Computed values

hexagonal niobium carbide (NbC) (P-6m2, No. 187) by PBEsol+DMFT => electronic specific heat coefficient 4.312 mJ/(mol K²); vs measured: NbC (Fm-3m): Sommerfeld coefficient = 2.6 mJ/(mol K²) (low-temperature specific heat)
triclinic C32H22CuN8O4S4 (P1, No. 1), pressure: 2 GPa by PBEsol+DMFT => electronic specific heat coefficient 35.78 mJ/(mol K²)
cubic AgTi3 (Pm-3n, No. 223) by PBEsol+DMFT => electronic specific heat coefficient 13.380 mJ/(mol K²)
cubic cobalt digermanide (CoGe2) (Fm-3m, No. 225) by PBEsol+DMFT => electronic specific heat coefficient 3.513 mJ/(mol K²)
rhombohedral BiO3Ti (R-3c, No. 167) by PBEsol+DMFT => electronic specific heat coefficient 6.915 mJ/(mol K²)
tetragonal AlGa2Ti (I4/mmm, No. 139) by PBEsol+DMFT => electronic specific heat coefficient 4.044 mJ/(mol K²)
rhombohedral FeSb3SeTe3Y8 (R-3m, No. 166) by PBEsol+DMFT => electronic specific heat coefficient 25.86 mJ/(mol K²)
WRu2Ir (Cmcm) by PBEsol+DMFT => electronic specific heat coefficient 6.888 mJ/(mol K²)
rhombohedral Cd2Fe3Si (R-3m, No. 166), ε_biax = +0.8% in the (0001) plane by PBEsol+DMFT => electronic specific heat coefficient 174.78 mJ/(mol K²)
Ti3Mo3Sb2 (R32) by PBEsol+DMFT => electronic specific heat coefficient 11.928 mJ/(mol K²)
Mo7Co (R-3m) by PBEsol+DMFT (remark: not the ground state) => electronic specific heat coefficient 74.120 mJ/(mol K²)
tetragonal PSiTi (P4/nmm, No. 129) by PBEsol+DMFT => electronic specific heat coefficient 2.706 mJ/(mol K²)
tetragonal CoIrLu2 (P4/mmm, No. 123) by PBEsol+DMFT => electronic specific heat coefficient 9.824 mJ/(mol K²)
ZrNbCAs (P63mc) by PBEsol+DMFT => electronic specific heat coefficient 1.520 mJ/(mol K²)
orthorhombic In2MgRh3 (Cmmm, No. 65), (010) surface, film 13.4 angstroms in thickness by PBEsol+DMFT => electronic specific heat coefficient 6.114 mJ/(mol K²)
rhombohedral Fe3GaMg2 (R-3m, No. 166) by PBEsol+DMFT => electronic specific heat coefficient 98.88 mJ/(mol K²)
tetragonal NiSiY (P4/nmm, No. 129) by PBEsol+DMFT => electronic specific heat coefficient 7.665 mJ/(mol K²)
Zr3Fe2Ir (P4/mmm) by PBEsol+DMFT => electronic specific heat coefficient 32.316 mJ/(mol K²)
tetragonal Cu6MoNb (P4/mmm, No. 123) by PBEsol+DMFT => electronic specific heat coefficient 9.848 mJ/(mol K²)
cubic AgPtTi6 (Pm-3, No. 200) by PBEsol+DMFT => electronic specific heat coefficient 26.064 mJ/(mol K²)
orthorhombic Nb2TaW13 (Amm2, No. 38) by PBEsol+DMFT => electronic specific heat coefficient 13.44 mJ/(mol K²)
cubic ordered W0.625Mo0.375 (Im-3m, No. 229), fixed Ta5Mo3 cell by PBEsol+DMFT => electronic specific heat coefficient 1.303 mJ/(mol K²)
cubic MnRuTa2 (Fm-3m, No. 225) by PBEsol+DMFT => electronic specific heat coefficient 12.920 mJ/(mol K²)
trigonal NbS2Se2Sn (P-3m1, No. 164) by PBEsol+DMFT => electronic specific heat coefficient 6.738 mJ/(mol K²)